First-principles data

Calculations on Hf2Pt3Au3 (space group R32) with r2SCAN yield a ρλ product along the least favorable axis of 27.1 ×10⁻¹⁶ Ω m².
With r2SCAN, we obtain for Sc3CuN (space group Pm-3m) a V/N of 16.6 Å³ per atom.
Calculations on a bismuth-on-zirconium substitution (Bi$_\text{Zr}$) in Zr$_{0.3333}$O$_{0.6667}$ glass (site-averaged) with HSE06 (remark: this method missed its lab check; a learned potential made the glass) yield a vertical trap level above the valence band edge for q = -1 → 0 of 0.62 eV, an E$_{c}$ − E$_{vert}$(-1→0) of 4.59 eV, a vertical trap level above the valence band edge for q = -2 → -1 of 3.42 eV and an E$_{c}$ − E$_{vert}$(-2→-1) of 1.79 eV.
Calculations on B1 chromium monocarbide ((110)-plane biaxial strain: -1.6%) with HSE06 yield a calculated electronic band gap of 0.00 eV.
Calculations on the hexagonal MoTe$_{2}$(0001)/rhombohedral NaYS$_{2}$(0001) interface with r2SCAN+rVV10 yield an interface separation energy of 0.27 J/m2, a shortest nearest-neighbour distance across the interface of 3.08 Å and an interface dipole of 0.69 eV.
Calculations on triclinic Na$_{4}$P$_{4}$O$_{12}$·4H$_{2}$O (space group P-1) with r2SCAN yield a 1s orbital population per H atom (occupied states) of 0.4, a DOS-weighted average of E − E$_{VBM}$ over occupied H 1s states of -5.84 eV, a 3p orbital population per P atom (occupied states) of 1.2, a DOS-weighted average of E − E$_{VBM}$ over occupied P 3p states of -5.25 eV, a 2p orbital population per O atom (occupied states) of 5.0 and a DOS-weighted average of E − E$_{VBM}$ over occupied O 2p states of -2.50 eV.
With r2SCAN, we obtain for WNi9Al2 (space group P4/mmm) an ε$_{1}$ at 633 nm of -5.4 and an imaginary permittivity ε″ at 633 nm of 33.
With r2SCAN, we obtain for O3-sodium titanium disulfide (space group R-3m) an ε$_{1}$ at 633 nm of 5.8 and an imaginary permittivity ε″ at 633 nm of 0.64.
With r2SCAN, we obtain for the 121Sb Mössbauer spectrum of Hf2Ni2GaSb (space group I-42d) a Sb isomer shift δ (vs. InSb) of 2.93 mm/s, an e²qQ for Sb of -1.40 mm/s, a V$_{zz}$ at the Sb nucleus of 3.20 ×10²¹ V/m² and a η of the EFG at Sb of 0.00.
With r2SCAN, we obtain for tetragonal MgIrTaO$_{6}$ (space group P4$_{2}$nm) a V/N of 11.1 Å³ per atom.
With r2SCAN, we obtain for monoclinic Ba$_{6}$Ag$_{3}$Au (space group P2$_{1}$/m) a V/N of 42.7 Å³ per atom.
With r2SCAN with HSE06 band edges, we obtain for a native oxygen interstitial (O$_\text{i}$) in monoclinic barium disilicate (space group C2/c) (under the most favorable growth conditions for the defect) a formation energy ΔE$_{f}$ with the Fermi level at the center of the bandgap of 2.20 eV.